Calculated properties

C9H4OF4 (space group P1)
functional: r²SCAN+rVV10
average C Bader charge: 0.38 e
average O Bader charge: -1.15 e
average F Bader charge: -0.67 e

Sc-Ti-In compound Sc5TiIn2 (space group Amm2)
functional: r2SCAN
average Sc Bader charge: 1.05 e
average Ti Bader charge: -0.58 e
average In Bader charge: -2.34 e

MgRhPt2 (space group P4/mmm)
functional: r2SCAN
average Mg Bader charge: 1.65 e
average Rh Bader charge: -0.27 e
average Pt Bader charge: -0.69 e

barium platinum chloride (BaPtCl6) (space group R-3m)
functional: r²SCAN+rVV10
average Ba Bader charge: 1.66 e
average Pt Bader charge: 1.08 e
average Cl Bader charge: -0.46 e